* Na6LiSc14As7S14 [P-3, no. 147]: r2SCAN+rVV10 shear modulus μ 45 GPa, Young's modulus 111 GPa
* Mg14NiFeO16 [Pmmm, no. 47]: r2SCAN+U shortest Mg–O bond length 2.06 angstrom, shortest Ni–O bond length 2.07 angstrom, shortest Fe–O bond length 2.10 angstrom
* Ba5Ag6 [Cmmm, no. 65]: r²SCAN spectral reflectance R(λ) at 450 nm 49 %, spectral reflectance R(λ) at 550 nm 58 %, spectral reflectance R(λ) at 633 nm 56 %, spectral reflectance R(λ) at 650 nm 56 %
* R-3c ScBO3(10-11) on R3m InGaZnO4(11-20): r2SCAN+rVV10 work of separation (WoS) 1.09 J m-2, smallest cross-interface atomic separation 1.98 angstrom, interface dipole (ID) 0.478 eV
* Zn2Ti3O8 [C2/m, no. 12]: r²SCAN E_form -2.8 eV atom⁻¹
* Sc2Pt2Ga [C2/c, no. 15]: r²SCAN cell volume per atom 18 Å3/atom
* Ti(SO4)2 [R3, no. 146]: r²SCAN effective mass of electrons in the (001) plane 16 m_e, electron effective mass along c 13 m_e
* Ga2RuO6 [Pmc2_1, no. 26]: r²SCAN total magnetic moment per atom 0.0 Bohr magnetons per atom
* Ca3ZnMnO6 [R-3c], at 300 K: r2SCAN+U frequency at which the normalised accumulated lattice thermal conductivity for 100 nm crystallites reaches 50% 95 cm-1, frequency at which the normalised accumulated lattice thermal conductivity for 100 nm crystallites reaches 90% 321 cm-1
* Nb2Fe [I4/mmm, no. 139], (112) surface: GGA-PBEsol vacuum work function 3.5 eV
* ordered In0.5Ga0.5Sn [P4/mmm, no. 123]: HISS average DOS within approximately ±0.2 eV of the Fermi level 0.395 states/eV per atom, ⟨vF⟩ 13.29 10⁵ m/s
* mullite-type Bi2Al4O9, gap: G0W0, wavelength: 248, period: 100, width: 30, height: 150: Meep, on r2SCAN with the gap of G0W0 from r2SCAN polarization extinction ratio (PER) of the wire grid at 248 nm 0.2 dB, transmission of the wire grid at 248 nm 99 %
* phosphorene/MoTeSe bilayer: r2SCAN+rVV10 areal binding energy 19.3 meV/Å^2, van der Waals gap 3.44 angstrom, interfacial dipole shift 0.0367 eV
* Sn6Si3Ge [R3m], +1% uniaxial strain along [11-20], other dimensions held: GGA-PBEsol softest optical mode frequency at q = 0 (negative if unstable) 29.60 cm-1
* PbSnS2 [Cm, no. 8]: DFT-LDA cell volume per atom 25 Å3/atom
* Na6PbO5 [I4mm, no. 107]: r²SCAN mean Na Bader volume 8.8 Å^3, mean Pb Bader volume 16.5 Å^3, mean O Bader volume 19.0 Å^3
* SiO2 [C2/m, no. 12]: r²SCAN energy above the ground-state hull 15 meV/atom, E_coh 6.46 eV atom⁻¹, volumetric mass density 2.02 g/cm^3 [experiment: SiO2 (hexagonal): density 2650 kg/m³ (298 K); SiO2 (phase not stated): cohesive energy 1857 kJ/mol (atomisation enthalpy)]
* ScTi4S8 [R-3m, no. 166]: r²SCAN elastic constant C11 165 GPa, elastic constant C12 35.1 GPa, elastic constant C13 35.4 GPa, elastic constant C33 100 GPa, elastic constant C44 42.2 GPa, elastic constant C14 -10.9 GPa
* Ta4C3N [Pm-3m, no. 221], sulfur dissolved at low concentration: r²SCAN (remark: it replaces N) enthalpy of dissolution per solute atom at saturation 2.28 eV, volume change 11.5 Å³ per solute atom
* Sr3VN3 [Cmcm]: AK13 calculated bandgap 1.7 eV
* PbAs2O6 [P-31m, no. 162]: r²SCAN bulk-to-shear modulus ratio 2.09, P-wave velocity VP 5.68 km s⁻¹, transverse sound velocity 3.07 km s⁻¹, average elastic wave velocity vm 3.42 km s⁻¹, Debye characteristic temperature 437 K, minimum lattice thermal conductivity 1.2 W/m·K
* Ca3Mg2Sb4 [C2/m, no. 12]: r2SCAN+rVV10 N(EF) with SOC 0.13 per eV per atom
* CaAgBi [P6_3/mmc, no. 194], mobile holes (h⁺): r2SCAN + spin-orbit coupling (remark: The undoped crystal's own electrons and holes change the coefficient by 10 μV/K or more up to 10²⁰ per cm³ at 300 K, up to 10²⁰ at 600 K and up to 10²⁰ at 900 K, and the second set's often at heavier doping and lower temperature too. Those values, of which some even have their sign reversed, hang on the overlap, and on giving electrons and holes the same relaxation time. r2SCAN can close a real gap. HSE06 gives these bands no gap) thermopower S with 1e+18 carriers/cm³ at 900 K -72 μV/K, thermopower S with 1e+19 carriers/cm³ at 900 K -71 μV/K, thermopower S with 1e+20 carriers/cm³ at 900 K -57 μV/K, thermopower S with 1e+21 carriers/cm³ at 900 K 41 μV/K
* C6H15Cl3CuN2O [Pna2_1, no. 33], pressurized to 0.5 GPa: rVV10 (remark: without LO-TO splitting) highest phonon wavenumber at q = 0 (without LO–TO splitting) 3235 cm-1